{"compound": "PrP3O9·3H2O", "space_group": "P-6", "method": "r2SCAN", "largest shear thickness coupling k2 [%]": 2.3, "largest clamped film e31f [C/m²]": 0.22, "largest harvesting figure [GPa]": 0.86}
{"compound": "Ba2AuP", "space_group": "R3m", "method": "r²SCAN+rVV10 and r²SCAN", "largest shear thickness coupling k2 [%]": 0.5, "largest clamped film e31f [C/m²]": 0.14, "largest harvesting figure [GPa]": 0.16}
{"compound": "monoclinic ordered ZnGe0.5Si0.5N2", "space_group": "P21", "method": "r2SCAN", "largest shear thickness coupling k2 [%]": 2.0, "largest clamped film e31f [C/m²]": 0.62, "largest harvesting figure [GPa]": 4.2}
{"compound": "cubic Co5FeS8", "space_group": "F-43m", "method": "r²SCAN+U and HSE06", "largest shear thickness coupling k2 [%]": 0.7, "largest clamped film e31f [C/m²]": 0.23, "largest harvesting figure [GPa]": 0.48}
{"compound": "cubic NaCaIrH6", "space_group": "F-43m", "method": "r2SCAN", "largest shear thickness coupling k2 [%]": 0.2, "largest clamped film e31f [C/m²]": 0.07, "largest harvesting figure [GPa]": 0.06}
{"compound": "β-KBiP2Se6", "method": "r²SCAN+rVV10 and r²SCAN", "largest shear thickness coupling k2 [%]": 14.7, "largest clamped film e31f [C/m²]": 0.71, "largest harvesting figure [GPa]": 3.0}
{"compound": "orthorhombic AGS", "method": "r2SCAN", "largest shear thickness coupling k2 [%]": 2.3, "largest clamped film e31f [C/m²]": 0.32, "largest harvesting figure [GPa]": 1.3}
{"compound": "triclinic MgGaAlTeSe3", "space_group": "P1", "method": "r²SCAN+rVV10 and r²SCAN", "largest shear thickness coupling k2 [%]": 1.6, "largest clamped film e31f [C/m²]": 0.22, "largest harvesting figure [GPa]": 0.63}
{"compound": "triclinic ZnIn2Te3Se", "space_group": "P1", "method": "r²SCAN+rVV10 and r²SCAN", "largest shear thickness coupling k2 [%]": 1.1, "largest clamped film e31f [C/m²]": 0.18, "largest harvesting figure [GPa]": 0.31}
{"compound": "tetragonal Zn2OSe", "space_group": "I-42d", "method": "r2SCAN", "largest shear thickness coupling k2 [%]": 2.0, "largest clamped film e31f [C/m²]": 0.34, "largest harvesting figure [GPa]": 1.2}
{"compound": "orthorhombic ordered Hg0.5Zn0.5Se", "space_group": "Pmn21", "method": "r²SCAN+rVV10 and r²SCAN", "largest shear thickness coupling k2 [%]": 2.3, "largest clamped film e31f [C/m²]": 0.30, "largest harvesting figure [GPa]": 0.68}
{"compound": "tetragonal CuBe2GaTe4", "space_group": "I-42m", "method": "r²SCAN+rVV10 and r²SCAN", "largest shear thickness coupling k2 [%]": 0.7, "largest clamped film e31f [C/m²]": 0.17, "largest harvesting figure [GPa]": 0.3}
{"compound": "tetragonal GaZrMoO6", "space_group": "P42nm", "method": "r²SCAN+U and HSE06", "largest shear thickness coupling k2 [%]": 5.7, "largest clamped film e31f [C/m²]": 3.63, "largest harvesting figure [GPa]": 12.9}
{"compound": "tetragonal ordered CuIn0.5Al0.5S2", "space_group": "I-4", "method": "r2SCAN", "largest shear thickness coupling k2 [%]": 1.5, "largest clamped film e31f [C/m²]": 0.26, "largest harvesting figure [GPa]": 0.8}
{"compound": "orthorhombic Bi2MoO6", "space_group": "Pca21", "method": "r2SCAN", "largest shear thickness coupling k2 [%]": 37.4, "largest clamped film e31f [C/m²]": 2.00, "largest harvesting figure [GPa]": 10.8}
{"compound": "tetragonal GeS2 (germanium(IV) sulfide)", "space_group": "I-42d", "method": "r2SCAN", "largest shear thickness coupling k2 [%]": 0.6, "largest clamped film e31f [C/m²]": 0.16, "largest harvesting figure [GPa]": 0.3}